Computed values

YFBr2, neutral fluorine vacancy (V_F) in a sheet, 36 atoms per supercell
functional: DFT (r2SCAN)
ionisation energy: 4.4 eV